First-principles data

Formula & Space group & System & Theory & Calculated electronic band gap [eV] & experimental value \\
\hline
A-type yttria & P3̄m1, No. 164 & - & DD-r2SCANH & 6.6 & Y2O3 (cubic, Ia-3): band gap = 5.6 eV \\
Tl₂ZnF₄ & I4/mmm, No. 139 & +2% biaxial strain in the (001) plane & HSEsol & 4.9 & - \\